PdTa2S6 (No. 12), hole-type charge carriers by HSE06 + spin-orbit coupling -> Seebeck coefficient (1e+18 cm⁻³ doping, 300 K) 443 uV/K, Seebeck coefficient (1e+19 cm⁻³ doping, 300 K) 260 uV/K, Seebeck coefficient (1e+20 cm⁻³ doping, 300 K) 104 uV/K, Seebeck coefficient (1e+21 cm⁻³ doping, 300 K) 12 uV/K
Ca3La3Sn4 (Amm2) by r2SCAN -> Ca 3d projected DOS at the Fermi level (states/eV per Ca atom) 0.23, La 5d projected DOS at the Fermi level (states/eV per La atom) 0.62, La 4f projected DOS at the Fermi level (states/eV per La atom) 0.043, Sn 5s projected DOS at the Fermi level (states/eV per Sn atom) 0.005, Sn 5p projected DOS at the Fermi level (states/eV per Sn atom) 0.12